DFT results

GGA-PBE run on Dy4Tl3 [R-3] finished: density = 10.71 g/cm³, energy above competing phases = 46 meV/atom, states at Fermi level = 0.98 per eV per atom
r²SCAN run on SnTaS₂ [No. 194] finished: density = 7.18 g/cm³, energy above competing phases = 5 meV/atom, states at Fermi level = 0.27 per eV per atom; vs experiment: density = 7.31 g/cm³ (density from cell, neutron powder diffraction)